rev-vdW-DF2 gives monoclinic indium gallium phosphide In5GaP6 (C2) a computed widest gap in the density of states around EF of 0.571 eV and a computed HOMO-LUMO gap of 0.571 eV.

HISS predicts that a Ga-for-Cd substitution (Ga_Cd) in tetragonal cesium cadmium bromide Cs3CdBr5 (I4/mcm) (1 in 4) has a computed widest gap in the density of states around EF of 2.622 eV, a computed HOMO-LUMO gap of 1.380 eV, a net spin magnetic moment per cell of 1 Bohr magnetons and a max. atomic spin moment ms of 0.331 Bohr magnetons.

r²SCAN+D3(BJ) predicts that P substituting for Te (site 3 of 4) in MgZn6S3Te4 (Cm) (1 in 12) has a computed widest gap in the density of states around EF of 1.629 eV and a computed HOMO-LUMO gap of 0.000 eV.

HSE06 hybrid DFT predicts that rhombohedral Ba2PI (R-3m) has a computed widest gap in the density of states around EF of 2.042 eV and a computed HOMO-LUMO gap of 2.042 eV.

r²SCAN+D3(BJ)-ATM gives a neutral O vacancy (V_O) (site 1 of 2) in rhombohedral calcium ruthenium oxide Ca3RuO6 (R-3) (40-atom cell) a computed widest gap in the density of states around EF of 0.748 eV and a computed HOMO-LUMO gap of 0.000 eV.

AM05 gives a W-for-Zn substitution (W_Zn) in LiNbO3-type zinc metastannate (1 in 8) (remark: doubtful: the moment doesn't fit the electron count, so bands are partly filled on this k-mesh) a computed widest gap in the density of states around EF of 1.171 eV and a computed HOMO-LUMO gap of 0.000 eV. Measurements on undoped ZnSnO3 (R3c) find a band gap of 3.4 eV.

r2SCAN meta-GGA gives La2Si2O7 (C2/m) a computed widest gap in the density of states around EF of 5.089 eV and a computed HOMO-LUMO gap of 5.089 eV.

HSE06 hybrid DFT predicts that triclinic Ga2Al2NP3 (P1) has a computed widest gap in the density of states around EF of 1.074 eV and a computed HOMO-LUMO gap of 1.074 eV.

DD-r²SCANH gives rhombohedral LiLuC2O6 (R-3) a computed widest gap in the density of states around EF of 8.776 eV and a computed HOMO-LUMO gap of 8.776 eV.

RS-DDH predicts that Cs substituting for Ba in scheelite-type BaWO4 (I41/a) (1 in 4) (remark: doubtful: the k-mesh, or the interpolation on it, may be too coarse) has a computed widest gap in the density of states around EF of 5.602 eV and a computed HOMO-LUMO gap of 1.168 eV.

DFT (PBEsol) gives a Mg-for-Lu substitution (Mg_Lu) (site 2 of 2) in monoclinic lutetium zinc oxide Lu2ZnO4 (C2/m) (1 in 8) a computed widest gap in the density of states around EF of 2.712 eV and a computed HOMO-LUMO gap of 0.000 eV.

r²SCAN+rVV10 gives N substituting for O (site 7 of 7) in CsHS2O7 (P-1) (1 in 28) a computed widest gap in the density of states around EF of 4.647 eV and a computed HOMO-LUMO gap of 1.694 eV.